Calculated properties

film of Pd(110) on BaSiN$_{2}$(010) by r2SCAN+rVV10 with HSE06 band edges (remark: this method failed a lab check: a barrier's change between two metals on one substrate) -> n-type Schottky barrier height 3.07 eV, p-type Schottky barrier height 1.07 eV
Ru(0001) bonded to baryte-type BaSO$_{4}$(100) by r2SCAN+rVV10 with HSE06 band edges -> n-type Schottky barrier height 3.23 eV